{"compound": "TaVWCrAgAl", "space_group": "P4/nmm, no. 129", "method": "r2SCAN", "E_form [eV/atom]": 0.01}
{"compound": "La4Ag3Si", "space_group": "P4/mmm, no. 123", "method": "r2SCAN", "E_form [eV/atom]": -0.35}
{"compound": "TaNbGaB", "space_group": "Cm, no. 8", "method": "PET-OMat-S (machine-learned potential)", "E_form [eV/atom]": -0.43}
{"compound": "TiOS", "space_group": "P213", "method": "r2SCAN+rVV10", "E_form [eV/atom]": -2.37}